- tetragonal Li₄Pt (space group I4/m, tetragonal): DFT-r2SCAN ωp 4.94 eV, RMS Fermi velocity 7.40 ×10⁵ m/s, product of electrical resistivity ρ and carrier mean free path λ 15.7 ×10⁻¹⁶ Ω m², smallest intraband plasma frequency 4.63 eV, plasma frequency along the direction where it is highest 5.09 eV, product of resistivity and electron mean free path along the most favourable axis 14.7 ×10⁻¹⁶ Ω m²
- Ce2TcNi3Si4 (space group P-4m2): DFT-r2SCAN ωp 2.63 eV, RMS Fermi velocity 3.09 ×10⁵ m/s, product of electrical resistivity ρ and carrier mean free path λ 25.2 ×10⁻¹⁶ Ω m², smallest intraband plasma frequency 1.66 eV, plasma frequency along the direction where it is highest 3.00 eV, product of resistivity and electron mean free path along the most favourable axis 20.1 ×10⁻¹⁶ Ω m²
- tetragonal ScMg₂Rh (space group P4mm, tetragonal): DFT-r2SCAN ωp 4.24 eV, RMS Fermi velocity 5.44 ×10⁵ m/s, product of electrical resistivity ρ and carrier mean free path λ 15.9 ×10⁻¹⁶ Ω m², smallest intraband plasma frequency 3.77 eV, plasma frequency along the direction where it is highest 5.05 eV, product of resistivity and electron mean free path along the most favourable axis 11.5 ×10⁻¹⁶ Ω m²
- ScIn7 (space group Fm-3m): DFT-r2SCAN ωp 6.57 eV, RMS Fermi velocity 8.92 ×10⁵ m/s, product of electrical resistivity ρ and carrier mean free path λ 11.1 ×10⁻¹⁶ Ω m²
- monoclinic PtIn₂Bi₂Se₂ (space group C2/m, monoclinic): r²SCAN+rVV10 ωp 3.25 eV, RMS Fermi velocity 5.59 ×10⁵ m/s, product of electrical resistivity ρ and carrier mean free path λ 27.7 ×10⁻¹⁶ Ω m², smallest intraband plasma frequency 2.23 eV, plasma frequency along the direction where it is highest 4.11 eV, product of resistivity and electron mean free path along the most favourable axis 18.8 ×10⁻¹⁶ Ω m²
- Ba2Ir3AgSn4 (space group P-4m2): DFT-r2SCAN ωp 3.33 eV, RMS Fermi velocity 3.69 ×10⁵ m/s, product of electrical resistivity ρ and carrier mean free path λ 18.0 ×10⁻¹⁶ Ω m², smallest intraband plasma frequency 1.85 eV, plasma frequency along the direction where it is highest 3.86 eV, product of resistivity and electron mean free path along the most favourable axis 13.6 ×10⁻¹⁶ Ω m²
- CrMnNi14 (space group P4/mmm): DFT-r2SCAN ωp 3.52 eV, RMS Fermi velocity 1.98 ×10⁵ m/s, product of electrical resistivity ρ and carrier mean free path λ 9.89 ×10⁻¹⁶ Ω m², smallest intraband plasma frequency 3.24 eV, plasma frequency along the direction where it is highest 3.65 eV, product of resistivity and electron mean free path along the most favourable axis 9.34 ×10⁻¹⁶ Ω m²
- tetragonal HoNi₄As₂ (space group P4₂/mnm, tetragonal): DFT-r2SCAN ωp 2.83 eV, RMS Fermi velocity 2.56 ×10⁵ m/s, product of electrical resistivity ρ and carrier mean free path λ 17.7 ×10⁻¹⁶ Ω m², smallest intraband plasma frequency 2.38 eV, plasma frequency along the direction where it is highest 3.58 eV, product of resistivity and electron mean free path along the most favourable axis 11.8 ×10⁻¹⁶ Ω m²
- cubic ScCoRuGe (space group F4̄3m, cubic): DFT-r2SCAN ωp 1.46 eV, RMS Fermi velocity 3.15 ×10⁵ m/s, product of electrical resistivity ρ and carrier mean free path λ 91.2 ×10⁻¹⁶ Ω m²
- monoclinic Ca₅Ir₂Zn₅ (space group C2/m, monoclinic): DFT-r2SCAN ωp 3.06 eV, RMS Fermi velocity 4.28 ×10⁵ m/s, product of electrical resistivity ρ and carrier mean free path λ 25.3 ×10⁻¹⁶ Ω m², smallest intraband plasma frequency 2.52 eV, plasma frequency along the direction where it is highest 3.43 eV, product of resistivity and electron mean free path along the most favourable axis 21.1 ×10⁻¹⁶ Ω m²
- monoclinic Na₂CeTiS₄ (space group P2/m, monoclinic): DFT-r2SCAN ωp 0.39 eV, RMS Fermi velocity 0.66 ×10⁵ m/s, product of electrical resistivity ρ and carrier mean free path λ 274 ×10⁻¹⁶ Ω m², smallest intraband plasma frequency 0.30 eV, plasma frequency along the direction where it is highest 0.48 eV, product of resistivity and electron mean free path along the most favourable axis 203 ×10⁻¹⁶ Ω m²
- hexagonal HoCuAl (space group P6̄2m, hexagonal): DFT-r2SCAN ωp 3.91 eV, RMS Fermi velocity 4.24 ×10⁵ m/s, product of electrical resistivity ρ and carrier mean free path λ 14.6 ×10⁻¹⁶ Ω m², smallest intraband plasma frequency 3.57 eV, plasma frequency along the direction where it is highest 4.52 eV, product of resistivity and electron mean free path along the most favourable axis 11.3 ×10⁻¹⁶ Ω m²
- tetragonal BaSr₂In (space group P4mm, tetragonal): DFT-r2SCAN ωp 2.28 eV, RMS Fermi velocity 4.34 ×10⁵ m/s, product of electrical resistivity ρ and carrier mean free path λ 47.1 ×10⁻¹⁶ Ω m², smallest intraband plasma frequency 0.44 eV, plasma frequency along the direction where it is highest 2.78 eV, product of resistivity and electron mean free path along the most favourable axis 32.0 ×10⁻¹⁶ Ω m²
- tetragonal CaY₂Au₂ (space group P4/mbm, tetragonal): DFT-r2SCAN ωp 2.86 eV, RMS Fermi velocity 2.91 ×10⁵ m/s, product of electrical resistivity ρ and carrier mean free path λ 19.1 ×10⁻¹⁶ Ω m², smallest intraband plasma frequency 2.71 eV, plasma frequency along the direction where it is highest 3.13 eV, product of resistivity and electron mean free path along the most favourable axis 17.5 ×10⁻¹⁶ Ω m²
- hexagonal BaPdPtAu₃ (space group P6̄m2, hexagonal): DFT-r2SCAN ωp 4.70 eV, RMS Fermi velocity 8.21 ×10⁵ m/s, product of electrical resistivity ρ and carrier mean free path λ 18.8 ×10⁻¹⁶ Ω m², smallest intraband plasma frequency 4.51 eV, plasma frequency along the direction where it is highest 5.08 eV, product of resistivity and electron mean free path along the most favourable axis 16.1 ×10⁻¹⁶ Ω m²
- orthorhombic Zr₃GaN (space group Cmcm, orthorhombic): DFT-r2SCAN ωp 3.83 eV, RMS Fermi velocity 4.37 ×10⁵ m/s, product of electrical resistivity ρ and carrier mean free path λ 15.4 ×10⁻¹⁶ Ω m², smallest intraband plasma frequency 2.17 eV, plasma frequency along the direction where it is highest 5.35 eV, product of resistivity and electron mean free path along the most favourable axis 8.42 ×10⁻¹⁶ Ω m²
- monoclinic Y₂Ni₂Si (space group C2/c, monoclinic): DFT-r2SCAN ωp 2.28 eV, RMS Fermi velocity 2.44 ×10⁵ m/s, product of electrical resistivity ρ and carrier mean free path λ 24.9 ×10⁻¹⁶ Ω m², smallest intraband plasma frequency 2.04 eV, plasma frequency along the direction where it is highest 2.59 eV, product of resistivity and electron mean free path along the most favourable axis 20.5 ×10⁻¹⁶ Ω m²
- tetragonal ordered Ba₀.₅Sr₀.₅RhSn (space group P4mm, tetragonal): DFT-r2SCAN ωp 3.07 eV, RMS Fermi velocity 3.32 ×10⁵ m/s, product of electrical resistivity ρ and carrier mean free path λ 18.4 ×10⁻¹⁶ Ω m², smallest intraband plasma frequency 2.59 eV, plasma frequency along the direction where it is highest 3.28 eV, product of resistivity and electron mean free path along the most favourable axis 15.9 ×10⁻¹⁶ Ω m²
- monoclinic MgPd₄Sn (space group C2/m, monoclinic): DFT-r2SCAN ωp 6.10 eV, RMS Fermi velocity 7.94 ×10⁵ m/s, product of electrical resistivity ρ and carrier mean free path λ 10.9 ×10⁻¹⁶ Ω m², smallest intraband plasma frequency 5.26 eV, plasma frequency along the direction where it is highest 6.64 eV, product of resistivity and electron mean free path along the most favourable axis 9.30 ×10⁻¹⁶ Ω m²
- monoclinic Co₆Ga₅ (space group C2/m, monoclinic): DFT-r2SCAN ωp 3.42 eV, RMS Fermi velocity 4.37 ×10⁵ m/s, product of electrical resistivity ρ and carrier mean free path λ 22.7 ×10⁻¹⁶ Ω m², smallest intraband plasma frequency 3.07 eV, plasma frequency along the direction where it is highest 3.64 eV, product of resistivity and electron mean free path along the most favourable axis 20.1 ×10⁻¹⁶ Ω m²
- tetragonal YNiSi (space group I4₁md, tetragonal): DFT-r2SCAN ωp 4.10 eV, RMS Fermi velocity 4.35 ×10⁵ m/s, product of electrical resistivity ρ and carrier mean free path λ 13.2 ×10⁻¹⁶ Ω m², smallest intraband plasma frequency 3.92 eV, plasma frequency along the direction where it is highest 4.18 eV, product of resistivity and electron mean free path along the most favourable axis 11.9 ×10⁻¹⁶ Ω m²
- cubic Au₅Cd₈ (space group I4̄3m, cubic): DFT-r2SCAN ωp 5.26 eV, RMS Fermi velocity 11.3 ×10⁵ m/s, product of electrical resistivity ρ and carrier mean free path λ 20.8 ×10⁻¹⁶ Ω m²
- Li2CeThTe4 (space group P2/m): r²SCAN+rVV10 ωp 1.87 eV, RMS Fermi velocity 2.73 ×10⁵ m/s, product of electrical resistivity ρ and carrier mean free path λ 40.4 ×10⁻¹⁶ Ω m², smallest intraband plasma frequency 1.39 eV, plasma frequency along the direction where it is highest 2.21 eV, product of resistivity and electron mean free path along the most favourable axis 30.4 ×10⁻¹⁶ Ω m²
- orthorhombic U₄As₃N₄ (space group Amm2, orthorhombic): DFT-r2SCAN ωp 2.41 eV, RMS Fermi velocity 2.79 ×10⁵ m/s, product of electrical resistivity ρ and carrier mean free path λ 38.0 ×10⁻¹⁶ Ω m², smallest intraband plasma frequency 0.93 eV, plasma frequency along the direction where it is highest 3.92 eV, product of resistivity and electron mean free path along the most favourable axis 20.3 ×10⁻¹⁶ Ω m²